Calculated properties

[DFT-r2SCAN] Cu5S4 in I-42m, No. 121: electrons per atom (filled shells, Cu 3d) = 9.6, band centre from the Fermi level (filled shells, Cu 3d) = -2.63 eV, electrons per atom (filled shells, S 3p) = 4.9, band centre from the Fermi level (filled shells, S 3p) = -3.95 eV